DFT results

TiS (P63/mmc), (11-20) surface, 14.4 Å film; optB86b-vdW; work function 4.01 eV
Ba2Pt, (11-20) film, about 9 Å thick, with Co for the outermost Pt; PBEsol; work function 2.19 eV
AgCuZnSnTe$_4$ (112) (I$\bar{4}$), terminated by Te over Te and 2 Te; r²SCAN+rVV10; work function 5.75 eV
Remeika phase La$_3$Rh$_4$Sn$_{13}$ (100), terminated by La$_2$Sn$_5$ over 2 Sn; r2SCAN; work function 3.58 eV
La3CS2 (Fddd), (001) surface, ending in La2S2 over S; r2SCAN; work function 2.27 eV
CuZnS$_2$ (100) (I$\bar{4}$2d); r2SCAN; work function 5.50 eV
YNiC$_2$ (100) (Amm2), terminated by NiC$_2$ over Y; r2SCAN; work function 5.32 eV
RhPtIn4 (P4/mmm), (001) surface, ending in half a plane of Pt over 2 In; r2SCAN; work function 4.33 eV
ScGe2 (Cmcm), (021) surface; PBEsol; work function 4.62 eV
ZrFe$_4$P$_2$ (110) (P4$_2$/mnm), terminated by Zr$_2$P$_2$ over 2 Fe; r2SCAN; work function 3.79 eV
Ti$_3$SnC$_2$ MAX phase (0001); r2SCAN; work function 4.86 eV
Ba$_3$IrO$_7$ (101) (P4/mbm), terminated by BaO over O; r2SCAN; work function 4.71 eV
PdBr$_3$ (C2/m), two-dimensional (2D) nanosheet, 3-layer stack; TASK; work function 5.98 eV
WPtNi (110) (I4mm), 7.7 Å thin film; r2SCAN; work function 4.87 eV
NiSi (nickel monosilicide) (Pmmn), (010) face, terminated by a half layer of NiSi over NiSi; r2SCAN; work function 4.87 eV [experiment: NiSi (Pnma): work function 4.84 eV (approximate value)]
TiAl (I41/amd), (001) surface, 10.9 Å film; r2SCAN; work function 4.17 eV